With PET-OMat-S+D3(BJ) (machine-learned potential), we obtain for monoclinic C8H10 in P2_1/c, #14 a volume of the conventional unit cell (72 atoms) of 621.4 Å³. With HSE, we obtain for cubic cesium sodium iron chloride a volume of the conventional unit cell of 1140 Å³, a number of formula units Z of 4 and a volume per atom of 28.50 Å³. With r²SCAN+D4, we obtain for NbTe4I in C2/m a volume of the conventional unit cell of 829.4 Å³ and a number of formula units Z of 4. With r²SCAN, we obtain for Mg2Sn2AsP3 in C2 a volume of the conventional unit cell of 410.2 Å³, a number of formula units Z of 2 and a volume per atom of 25.64 Å³. Calculations on Sc2SiSe in C2/m with PET-OMat-S (machine-learned potential) yield a volume of the conventional unit cell (Z = 2) of 165.3 Å³ and a volume per atom of 20.67 Å³. With optB88-vdW, we obtain for NaInBr4 in P3m1 a volume of the conventional unit cell (Z = 1) of 174.6 Å³. Calculations on tetragonal erbium disilicide with GGA-PBEsol yield a volume of the conventional unit cell (12 atoms) of 217.0 Å³. With GGA-PBEsol, we obtain for tetragonal Ni4CoAl5 intermetallic in P4/mmm, #123 a volume of the conventional unit cell of 116.3 Å³, a number of formula units Z of 1 and a volume per atom of 11.63 Å³. With r²SCAN, we obtain for triclinic AlIn5Ga6O18 (aluminum indium gallium oxide) in P1, #1 a volume of the conventional unit cell (30 atoms) of 458.2 Å³. Calculations on triclinic NaMnAsPO7 in P1, #1 with PBE+U yield a volume of the conventional unit cell (11 atoms) of 133.9 Å³. Calculations on hexagonal Hf2Zr3Si3 (hafnium zirconium silicide) in P6_3/mcm, #193 with r²SCAN yield a volume of the conventional unit cell (16 atoms) of 302.2 Å³. Calculations on tetragonal Ni3In intermetallic in I4/mmm, #139 with PET-OMat-S (machine-learned potential) yield a volume of the conventional unit cell of 103.8 Å³, a number of formula units Z of 2 and a volume per atom of 12.98 Å³.